Calculated properties

Crystal	Symmetry	Theory	Energy above the ground-state hull [meV/atom]	E_coh per atom [eV per atom]	DOS at EF [per eV per atom]	Unrenormalized Sommerfeld coefficient γ0 [mJ/(mol K²)]	Density [g/cm3]
Mg3CuGa3Ge2	P-62m	r²SCAN	67	2.95	0.23	4.95	5.21